Calculated properties

crystal & space group & system & functional & remark & result \\
\hline
K1 Sb1 Sr1 & P4/nmm & lattice fixed to that of KCaSb & HSE06 & - & calculated band gap 1.92 eV \\
Am2 I1 O2 & C2/m & - & r²SCAN & - & spin polarisation of current 100 % \\
Mn1 Sb2 Ti6 & P$\bar{6}$2m & - & PBEsol+DMFT & - & largest lasting moment of a d shell in the paramagnet 0.340 μB; largest instantaneous moment of a d shell 1.979 μB; mass enhancement of the quasiparticles 1.269 \\
S2 Si1 Sr2 Te2 & P2$_1$/m & at a temperature of 300 K & r2SCAN+rVV10 & - & lattice thermal conductivity (a) 1.1 W/(m K); lattice thermal conductivity (b) 1.1 W/(m K); lattice thermal conductivity (c) 1.1 W/(m K) \\
amorphous Te-Se-Ge-Sb (24 at.% Se, 22 at.% Ge and 22 at.% Sb, balance Te) & - & - & r2SCAN+rVV10 & a learned potential made the glass & harmonic heat capacity (500 K) 0.240 J/(g K); harmonic heat capacity (600 K) 0.241 J/(g K) \\
Ag1 Al5 Ti4 & P4/mmm & [001] axis strained uniaxially by +0.8% & EAM (force field) & - & volume 17.4 Å³ per atom \\
In3 Se8 Y3 Zr1 & R$\bar{3}$m & electron transport & HSE06 + spin-orbit coupling & - & highest power factor over relaxation time (300 K) 6.6 ×10¹⁰ W/(m K² s); highest power factor over relaxation time (600 K) 13 ×10¹⁰ W/(m K² s); highest power factor over relaxation time (900 K) 25 ×10¹⁰ W/(m K² s) \\
C1 Ir1 Ru2 Y1 & P4/mmm & - & r²SCAN & - & bulk modulus 241 GPa \\